Compound; Symmetry; Functional; Lattice parameter a [Å]; Density [g/cc]; Mean distance to the closest neighbouring atom [Å]; expt.
Ir2Si; Fm-3m, No. 225; DFT (PBEsol); 5.595; 15.65; 2.423; Ir2Si (Pnma): density = 17.066 g/cm³ (X-ray)